Simulation summary

PET-MAD-S 1.6 (machine-learned potential) run on Ge3Si [Pmn21] finished: cell volume = 177.0 Å³, number of formula units Z = 2